Within r²SCAN, Hg7P6Br4 in P21/c is found to have a calculated band gap of 1.88 eV. In3WTe2 in I4/mmm was studied in HSE, where its formation energy equals 0.49 eV/atom. orthorhombic GeS2 in Fdd2 was studied in r2SCAN+rVV10 and r2SCAN, where its largest shear thickness coupling k2 equals 0.8 %, its largest clamped film e31f equals 0.08 C/m² and its largest harvesting figure equals 0.1 GPa. Within HSE06 + SOC, n-type carriers in La2O(CN2)2 in C2/c is found to have a Seebeck coefficient at 900 K (doping 1e+18 per cm³) of -735 μV/K, a Seebeck coefficient at 900 K (doping 1e+19 per cm³) of -536 μV/K, a Seebeck coefficient at 900 K (doping 1e+20 per cm³) of -340 μV/K and a Seebeck coefficient at 900 K (doping 1e+21 per cm³) of -154 μV/K. Within MS0, neutral antimony on the phosphorus site (site 4 of 4) in In7P4Sb3 in P1 (28-atom supercell, elemental reference states) (remark: doubtful: it includes the strain energy of another functional's geometry) is found to have a formation energy of 0.32 eV. chalcostibite copper antimony disulphide (at T = 300 K) was studied in r2SCAN+rVV10, where its median speed (heat carriers along the best direction) equals 1.7 km/s and its median lifetime (heat carriers along the best direction) equals 24 ps. Within r²SCAN, Sc4RhGa3 in P4/mmm is found to have a calculated band gap of 0.00 eV. Within r²SCAN, NiPd9In2 in P4/mmm is found to have a shear modulus of 46.3 GPa, a Young's modulus of 127 GPa, a Poisson ratio of 0.37, a density of 11.3 g/cm³, a hydrostatic bulk modulus of 168 GPa and a universal anisotropy index of 2.0. Ga2GeTe in Aem2 was studied in GGA-PBEsol, where its calculated band gap equals 0.00 eV. the Ba12PtAu6 (110) surface in Im-3 was studied in r²SCAN, where its work function equals 2.48 eV. Within r2SCAN+rVV10, Sn6As2Se3S in C2/m is found to have a band centre from the Fermi level (filled shells, As 4p) of -3.22 eV, an electrons per atom (filled shells, Se 4p) of 4.5, a band centre from the Fermi level (filled shells, Se 4p) of -3.42 eV, an electrons per atom (filled shells, S 3p) of 4.6 and a band centre from the Fermi level (filled shells, S 3p) of -3.66 eV. BaPd2Bi2 in P4/nmm was studied in HSE, where its calculated band gap equals 0.00 eV. Within HSE06 + SOC, valence-band holes in CaSi2B2O8 in P-1 is found to have a Seebeck coefficient at 300 K (doping 1e+18 per cm³) of 651 μV/K, a Seebeck coefficient at 300 K (doping 1e+19 per cm³) of 453 μV/K, a Seebeck coefficient at 300 K (doping 1e+20 per cm³) of 255 μV/K and a Seebeck coefficient at 300 K (doping 1e+21 per cm³) of 73 μV/K. Mn5Ti3Ge2O20 in P2/c was studied in r2SCAN+U, where its volume equals 9.5 Å³/atom. cubic AlSb (110) on a rhombohedral AlF3 (11-20) substrate was studied in r2SCAN+rVV10 with HSE06 band edges, where its valence offset (film less substrate) equals 7.66 eV and its conduction offset (film less substrate) equals -1.54 eV. Within HSE, In3GaAs3Sb in Pmm2 (at the lattice parameters of In3GaP3Sb) is found to have a lowest optical phonon at the zone centre (negative if imaginary) of 32.79 cm⁻¹. TaNbWMo in F-43m was studied in AM05, where its density of states within about 0.2 eV of the Fermi level equals 0.599 states/eV per atom and its mean Fermi velocity equals 7.784 10⁵ m/s. Nb2MnAl3 in P63/mmc was studied in r²SCAN, where its states at the Fermi level equals 0.51 per eV per atom. the Al3O3N (001) surface in Pnma (terminated by a half layer of Al2O4, with Al beneath) was studied in r²SCAN, where its outer atoms move out from slab middle (Al) equals -0.20 Å and its outer atoms move out from slab middle (O) equals 0.17 Å. Within GGA-PBEsol, La5Zn2Sn in I4/mcm is found to have a density of states within about 0.4 eV of the Fermi level of 1.260 states/eV per atom. Within r²SCAN, Ti2PtCu in P4/mmm is found to have a magnetic moment of 0.00 μB/atom. K2LaAcTe4 in P2/m was studied in r2SCAN+rVV10, where its elastic constant (C44) equals 19.4 GPa, its elastic constant (C55) equals 19.2 GPa, its elastic constant (C66) equals 19.9 GPa, its elastic constant (C15) equals -8.0 GPa, its elastic constant (C25) equals 8.0 GPa and its elastic constant (C35) equals 0.0 GPa. ZrHSeI in R3m was studied in r2SCAN+rVV10, where its bulk over shear modulus equals 1.62, its longitudinal sound speed equals 3.60 km/s, its transverse sound speed equals 2.10 km/s, its mean sound speed equals 2.33 km/s, its Debye temperature equals 252 K and its minimum lattice thermal conductivity equals 0.57 W/(m K). Mn3OF5 in C2/m was studied in r2SCAN+U, where its rms displacement along one axis at 298 K (Mn) equals 0.087 Å, its rms displacement along one axis at 298 K (O) equals 0.098 Å and its rms displacement along one axis at 298 K (F) equals 0.113 Å.